Calculated properties

Formula  Method  Remark  Band offset VBM(film) − VBM(substrate) [eV]  Band offset CBM(film) − CBM(substrate) [eV]
AlP (110)/AgGaS2 (110) heterointerface, fit 2  DFT-HSE06  this method missed its lab check  0.18  0.16
I-42d ZnSnAs2(100) on F-43m CdS(100), fit 2  r2SCAN+rVV10 with HSE06 band edges  not checked against measurements  1.19  -0.27
CuInSe2 (101)/CuAlSe2 (101) heterointerface  DFT-HSE06  not checked against measurements  0.25  -1.32
In2Se3 (10-10)/Ag3PS4 (010) heterointerface  r2SCAN+rVV10 with HSE06 band edges  -  -0.262  -0.693
AlP (110)/Si3Ge (112) [diamond structure (110)] heterointerface  DFT-HSE06  not checked against measurements  -1.33  0.09
P63/mmc LaSeF(0001) on F-43m AlAs(111)A, fit 3  r2SCAN+rVV10 with HSE06 band edges  -  -0.659  -0.191
R-3 ZnTiO3(0001) on P-3m1 CaCd2As2(0001)  r2SCAN+rVV10 with HSE06 band edges  -  -2.98  0.88
cubic CdS (111)A/Mg2Sn (111) heterointerface  r2SCAN+rVV10 with HSE06 band edges  -  -2.17  -0.103